Computed values

CuScZrSe4 in Imma, no. 74 by r2SCAN -> single-axis rms displacement u_rms (Cu, 298 K) 0.112 Å, single-axis rms displacement u_rms (Sc, 298 K) 0.097 Å, single-axis rms displacement u_rms (Zr, 298 K) 0.097 Å, single-axis rms displacement u_rms (Se, 298 K) 0.092 Å
CdZrCl6 in P-31m, no. 162 by HSE06 -> theoretical band-gap energy 4.56 eV
AgGe5Te6 in C2/m, no. 12 by r2SCAN+rVV10 -> theoretical SOC-corrected band gap 0.00 eV
BaIrCuAl5 in Imm2, no. 44 by PBEsol + SOC -> ħω_max 54 meV